DFT results

We ran r²SCAN + spin-orbit coupling on In₅Y₃O₁₂ [#230] and found that its magnitude of the valence-band spin splitting is 0.00 meV, its valence-band spin-splitting coefficient α is 0.00 eV Å, its CB spin splitting is 0.00 meV and its spin-splitting coefficient αCB is 0.00 eV Å.
When Ba_Si in a-Si₃N₄ (mean over sites) is calculated with HSE06 hybrid DFT (remark: this method failed its lab check in oxides; a learned potential made the glass), the transition level ε(0/-1) measured from the VBM is 1.77 eV, the transition level ε(0/-1) measured down from the CBM is 2.44 eV, the transition level ε(-1/-2) measured from the VBM is 1.33 eV, the transition level ε(-1/-2) measured down from the CBM is 2.87 eV, the transition level ε(0/-2) measured from the VBM is 1.55 eV and the transition level ε(0/-2) measured down from the CBM is 2.66 eV.
When Eu₃Sb₄S₉ [#62] is calculated with HSEsol, the calculated Eg is 0.70 eV.
We ran r²SCAN+U on Fe₃LaSr₂O₉ [#164] and found that its net magnetic moment μ is 0.00 μB/atom.